Formula, Space group, Theory, Result
Ca2As2O7, P-1, r2SCAN+rVV10, unit-cell volume 282.0 Å³; number of atoms in the cell 22; volume per atom 12.82 Å³
A15 V₃Ir, No. 223, revTPSS, unit-cell volume (8 atoms) 106.4 Å³
Ti4N, Cmmm, r2SCAN+rVV10, unit-cell volume 144.7 Å³; number of formula units Z 2; volume per atom 14.47 Å³
orthorhombic LuGaO₃, -, hybrid DFT (HSE06), unit-cell volume (Z = 4) 214.0 Å³